Ac3Mg2O9Tc [P-3m1, No. 164] was studied in r²SCAN, where its net magnetization equals 0.1 μB per atom.